Simulation summary

NaO2Cl in #15, (100)-oriented surface, film thickness 14.5 Å / HSE12 / theoretical E_gap 5.11 eV